Simulation summary

According to r²SCAN+U, monoclinic FeZnAg₂O₄ (P2/m, No. 10) has a total spin moment of 4.12 μB per formula unit.
According to r²SCAN, orthorhombic W₂In₂O₅ (Pbca, No. 61) has a total spin moment of 0.00 μB per formula unit.
According to HSEsol, rhombohedral Li₃NaCl₄ (R3̄m, No. 166) has a total spin moment of 0.00 μB per formula unit.
According to r²SCAN, ScMn6Ga6 (Amm2) has a total spin moment of 0.00 μB per formula unit.
According to r²SCAN, PbFeNb2O7 (Cmc21) (remark: another spin order may be lower) has a total spin moment of 3.99 μB per formula unit.
According to r²SCAN+rVV10, cubic Bi₃Sm (Pm3̄m, No. 221) (remark: 4f moments left out) has a total spin moment of 0.00 μB per formula unit.
At the r²SCAN+rVV10 level, orthorhombic MnKBr₃ (Pnma, No. 62) shows a total spin moment of 0.00 μB per formula unit.
According to GGA-PBEsol, LaVMnP2 (I-4m2) (remark: another spin order may be lower) has a total spin moment of 1.21 μB per formula unit.